First-principles data

| formula | symmetry | system | theory | phonon frequency below which 50% of the heat is carried [1/cm] | phonon frequency below which 90% of the heat is carried [1/cm] |
|---|---|---|---|---|---|
| ordered Ba0.2Sr0.8FeO3 | P4/mmm | T = 300 K | r²SCAN+U | 93 | 344 |